crystal & space group & theory & result \\
\hline
beta-TeI & C2/m & r2SCAN+rVV10 & min. optical phonon freq. (Γ point) 31 cm^-1; frequency of the highest optical mode at the Γ point (LO–TO splitting included) 177 cm^-1; mean infrared-active phonon frequency 56 cm^-1 \\
KB$_2$F$_7$ & P1 & r2SCAN+rVV10 & min. optical phonon freq. (Γ point) 37 cm^-1; frequency of the highest optical mode at the Γ point (LO–TO splitting included) 1340 cm^-1 \\
Li$_3$AlAs$_2$ & Ibam & r2SCAN+rVV10 & min. optical phonon freq. (Γ point) 53 cm^-1; frequency of the highest optical mode at the Γ point (LO–TO splitting included) 487 cm^-1 \\